{"compound": "Ba2HFBr2", "space_group": "P-4m2", "method": "hybrid DFT (HSE06)", "theoretical band gap [eV]": 4.9}
{"compound": "CsScSnCl6", "space_group": "P312", "method": "r²SCAN+rVV10 shifted to the HSE06 gap", "static index of refraction (electronic only)": 1.77, "optical dielectric constant": 3.14, "refractive index at 589 nm": 1.82, "birefringence Δn at long wavelengths": 0.071, "birefringence (λ = 589 nm)": 0.091, "Abbe value": 19}
{"compound": "Pt3CuAl2", "space_group": "P3m1", "method": "DFT (r2SCAN)", "density of states N(E) averaged over approximately E_F ± 0.2 eV [states/eV per atom]": 0.449}
{"compound": "AsPO5", "space_group": "C2/c", "method": "r²SCAN shifted to the HSE06 gap", "direct absorption edge (α = 1 μm⁻¹) [eV]": 5.21, "theoretical absorption onset relative to the band gap [eV]": 0.41, "direct absorption edge (α = 10 μm⁻¹) [eV]": 5.70, "coefficient of direct absorption for 589 nm light [per μm]": 0.00, "ideal solar cell efficiency for a 0.5 μm thick absorber with direct absorption only [%]": 0.0}
{"compound": "P42/mnm GeO2(100) on P4/nmm BaHBr(001)", "method": "r²SCAN+rVV10", "work per unit area to separate the interface into two free surfaces [J m⁻²]": 0.57, "shortest interatomic distance across the interface [Å]": 2.80, "interface dipole potential [eV]": 0.84}
{"compound": "MnZnSn4", "space_group": "I4/mcm", "method": "DFT (r2SCAN)", "ρλ along the worst axis [×10⁻¹⁶ Ω m²]": 20.0}
{"compound": "Ag2B2Se3S", "space_group": "C2", "method": "DFT (r2SCAN)", "remark": "signs depend on the cell's orientation", "SHG tensor component d23 [pm/V]": 25.5, "SHG tensor component d14 [pm/V]": 13.5, "SHG tensor component d16 [pm/V]": -12.2, "SHG tensor component d22 [pm/V]": 8.95}
{"compound": "AlVO4", "space_group": "C2/m", "system": "Ni on V's site, in the growth that favours it most", "method": "r²SCAN with HSE06 band edges", "remark": "further charges may be stable", "defect formation energy of the +2 charge state for E_F at the valence band edge [eV]": 1.54, "defect formation energy of the +1 charge state for E_F at the valence band edge [eV]": 2.69, "defect formation energy of the 0 charge state for E_F at the valence band edge [eV]": 4.09, "defect formation energy of the -1 charge state for E_F at the valence band edge [eV]": 6.04, "defect formation energy of the -2 charge state for E_F at the valence band edge [eV]": 8.25}
{"compound": "ScMgZr2C", "space_group": "P4/mmm", "method": "DFT (r2SCAN)", "heat of formation [eV per atom]": -0.4}
{"compound": "Bi2MgO6", "space_group": "P42/mnm", "system": "Cr on Mg's site", "method": "r²SCAN with HSE06 band edges", "remark": "further charges may be stable", "(+3/+2) CTL above the VBM [eV]": 0.46, "(+3/+2) CTL below the CBM [eV]": 0.58}
{"compound": "ZnIrAsO6", "space_group": "P-31c", "method": "DFT (r2SCAN)", "remark": "may be too low, without LO-TO splitting", "phonon cutoff frequency [cm-1]": 717}
{"compound": "La6TcCo", "space_group": "P-31m", "method": "r²SCAN+rVV10", "heat of formation [eV per atom]": 0.0}
{"compound": "PdS2", "space_group": "C2/m", "method": "r²SCAN+rVV10", "stiffness coefficient c11 [GPa]": 34.4, "stiffness coefficient c12 [GPa]": 29.1, "stiffness coefficient c13 [GPa]": 33.1, "stiffness coefficient c22 [GPa]": 156, "stiffness coefficient c23 [GPa]": 58.4, "stiffness coefficient c33 [GPa]": 124}
{"compound": "monoclinic HfO2", "space_group": "P21/c", "system": "Al on Hf's site next to Mg on Hf's site", "method": "DFT (r2SCAN)", "remark": "the host may rearrange around Al_Hf–Mg_Hf(0); the host may rearrange around Al_Hf–Mg_Hf(-1)", "(0/−1) CTL above the VBM [eV]": 0.19}
{"compound": "CaBi2O4", "space_group": "C2/m", "system": "n-type carriers", "method": "r²SCAN + spin-orbit coupling", "S (600 K, doping 1e+18 cm⁻³) [μV K⁻¹]": -520, "S (600 K, doping 1e+19 cm⁻³) [μV K⁻¹]": -324, "S (600 K, doping 1e+20 cm⁻³) [μV K⁻¹]": -144}
{"compound": "Ba2CeCu2Te5", "space_group": "C2/m", "method": "r²SCAN+rVV10", "Cu quadrupolar coupling magnitude [MHz]": 12.3, "maximum copper nuclear quadrupole resonance (NQR) frequency [MHz]": 6.23}